| Formula | Symmetry | System | Method | Remark | Result |
|---|---|---|---|---|---|
| orthorhombic RbSr₄(BO₃)₃ | Ama2, no. 40 | 600 K | r²SCAN | - | κ_L along a in a single 100 nm grain 0.83 W/m-K; intragranular κ_lat along the b axis (grain size 100 nm) 0.78 W/m-K; single-grain lattice thermal conductivity κ_l (c axis, 100 nm grain) 0.98 W/m-K |
| MoSeS | P-3m1 | Ni on Mo's site | r2SCAN+rVV10 with HSE06 band edges | further charges may be stable | unpaired-electron count n_unp at a net charge of +1 1 |